First-principles data

Fr₂NaYbCl₆ (Fm3̄m) by r2SCAN+rVV10 -> average QTAIM charge of Fr 0.89 e, average QTAIM charge of Na 0.88 e, average QTAIM charge of Yb 2.06 e, average QTAIM charge of Cl -0.79 e
MnNi4Al3 (Im-3m) by r²SCAN -> mass density 6.51 g/cc, formation energy ΔEcp relative to the most competing phases 22 meV per atom, E_coh 4.64 eV atom⁻¹, density of states at the Fermi level 0.37 per eV per atom
V₄GeAsN₂ (P6̄m2) by r²SCAN -> mass density 6.62 g/cc
Rb4Zn2SnGe (Amm2) by r2SCAN shifted to the HSE06 gap -> calculated absorption onset energy minus bandgap 0.33 eV, photon energy at which the direct absorption coefficient reaches 10 μm⁻¹ 1.76 eV, linear absorption coefficient (direct transitions, 589 nm) 37 per μm, limiting efficiency of a 0.5-micrometre-thick solar cell based on the direct absorption spectrum 20.0 %
K₂H₂Se (C2/c) by r²SCAN -> mean atomic volume 23 Å³/atom
AuIn₂Se (Cmc2₁) by r2SCAN+rVV10 -> normalized first moment of the occupied Se 4p projected density of states about EF -3.59 eV
NaY(PO₄)F (C2/m), Hᵢ by HSE -> transition level ε(+1/-1) measured from the VBM 4.83 eV, transition level ε(+1/-1) measured down from the CBM 2.68 eV
ScAgZn₂ (F4̄3m), (110) face, thickness t = 4.5 Å by HSE03 -> calculated bandgap energy 0.0 eV
NbRuRhAu (Pmmm) by r²SCAN -> modulus of hydrostatic compression 245 GPa
Ca2ScCrO6 (P21/c) by r2SCAN+U -> bulk modulus K 171 GPa
Sr₂IrAl (R3m) by r2SCAN+rVV10 -> CIELAB lightness L* 72, CIE 1976 a* coordinate 0.00, b* -8, C* value in CIELAB color space 8
Hg₂GeS (R3m) by r2SCAN+rVV10 -> energy above the convex hull 71 meV per atom, E_coh 2.23 eV atom⁻¹, mass density 8.27 g/cc, DFT+SOC formation energy -0.050 eV atom⁻¹
Hf₂Au₂In (P4₂/mnm) by r²SCAN -> mean atomic volume 20 Å³/atom
CuS₂O₇ (P1̄), under an applied pressure of 3 GPa by r²SCAN -> magnetic moment per atom 0.1 Bohr magnetons per atom
Mn7SbO8(AsO4) (Imma), 121Sb Mössbauer spectrum by r²SCAN -> isomer shift (IS) at the Sb site relative to InSb 7.50 mm/s, Sb quadrupole interaction eQV_zz 0.98 mm/s, electric field gradient Vzz at Sb -2.24 ×10²¹ V/m², quadrupole asymmetry parameter for antimony 0.67
V(BF₄)₂ (C2/c) by r2SCAN+U -> 44 component of the elastic stiffness tensor in Voigt notation 3.2 GPa, 55 component of the elastic stiffness tensor in Voigt notation 10.4 GPa, 66 component of the elastic stiffness tensor in Voigt notation 27.0 GPa, 15 component of the elastic stiffness tensor in Voigt notation -2.6 GPa, 25 component of the elastic stiffness tensor in Voigt notation -3.3 GPa, 35 component of the elastic stiffness tensor in Voigt notation -0.7 GPa